Computed values

r2SCAN+rVV10 run on KLuGe2O6(2 2 -1) (C2/c) finished: specific surface energy = 1.02 J/m2
DFT (r2SCAN) run on RbLu7Ga6Si2O24 (C2), (021) surface (remark: perhaps lowered by a distortion) finished: specific surface energy = 1.07 J/m2